Calculated properties

According to DFT (r2SCAN), Ti$_{3}$Hg$_{4}$C$_{2}$ (#166) has a volume of 16.3 Å³/atom. At the r2SCAN+rVV10 level, Hg2CdBr6 (C222) shows a volume of 32.6 Å³/atom. At the DFT (r2SCAN) level, thallium(I) orthovanadate (#76) shows a density of 7.71 g/cm³, an energy above competing phases of -31 meV/atom and a cohesive energy of 4.45 eV/atom. According to HSE (33% exact exchange) defect energies in mass action, GaAs:Cd (N_Cd = 10^18.2 cm⁻³, T$_{growth}$ = 800 °C, anion share = 0.3) has a log10 of the holes per cm³ of 18.03 and a supersaturation of -0.175 eV. According to r2SCAN+rVV10, Ag2Th2O5 (C2/m) has a net moment of 0.00 μB/atom. At the MACE-MPA-0 (machine-learned potential) level, rocksalt lanthanum arsenide (#225) shows a shear modulus (Hill average) of 42.79 GPa, a Young's modulus (Hill average) of 104.4 GPa, an elastic constant C11 of 145.5 GPa, an elastic constant C12 of 20.31 GPa, an elastic constant C44 of 33.03 GPa and a Poisson's ratio (Hill average) of 0.220. According to DFT (r2SCAN), WAl$_{5}$ (#182) has a spin polarisation of the current, negative for the minority spin of 0.0 %, a lowest plasma frequency of any direction of 3.87 eV, a highest plasma frequency of any direction of 4.17 eV, a resistivity times mean free path of 24.6 10⁻¹⁶ Ω m², a resistivity times mean free path, along the best axis of 23.1 10⁻¹⁶ Ω m² and a resistivity times mean free path, along the worst axis of 28.2 10⁻¹⁶ Ω m². According to RPBE harmonic vibrations, strained Cu/Ir(111) (+2%) at T = 0 °C has a M-CO stretch of atop CO of 412 cm⁻¹.